Calculated properties

PtCu₂Er₂Ba₃O₁₀ in No. 12 by r2SCAN+U → mean atoms-in-molecules (AIM) charge on Ba 1.58 e, mean atoms-in-molecules (AIM) charge on Er 2.16 e, mean atoms-in-molecules (AIM) charge on Cu 1.05 e, mean atoms-in-molecules (AIM) charge on Pt 1.45 e, mean atoms-in-molecules (AIM) charge on O -1.26 e
ErCu4Al8 in I4/mmm, (110) surface, ending in 2 Al over 2 Al and 2 Cu by r²SCAN → work function Φ 4.43 eV
Zn₄AuPd in No. 12 by r²SCAN → formation energy per atom -0.30 eV atom⁻¹
Rh₅Sc₆ in No. 71 by r²SCAN → optical absorption per unit volume of a small spherical particle in water between 400 and 700 nm 20 μm²/μm³, optical absorption per unit volume of a small spherical particle in water between 700 and 1350 nm 5.7 μm²/μm³